Computed values

r2SCAN gives cerium chromium germanide (CeCrGe3) (P6_3/mmc) a volume scaling exponent of the magnetic moment of 1.25 and a bulk modulus −V(∂P/∂V) of 79.2 GPa. r2SCAN gives strontium rhodium vanadium oxide (SrRhV2O8) (P-3m1) a volume scaling exponent of the magnetic moment of 0.11 and a bulk modulus −V(∂P/∂V) of 79.4 GPa. r2SCAN predicts that Cu6YO8Cl (Fm-3m) has a volume scaling exponent of the magnetic moment of 0.22 and a bulk modulus −V(∂P/∂V) of 157 GPa. r2SCAN gives the Ti-Mn-Ga compound Ti2Mn4Ga3 (C2/m) a volume scaling exponent of the magnetic moment of 0.97 and a bulk modulus −V(∂P/∂V) of 90.5 GPa.